{"compound": "MgZnS2", "space_group": "Pmc21", "method": "PBEsol+D3(BJ)", "remark": "doubtful: it includes the strain energy of another functional's geometry", "relative energy vs. the R3m polymorph [meV atom⁻¹]": -8.82}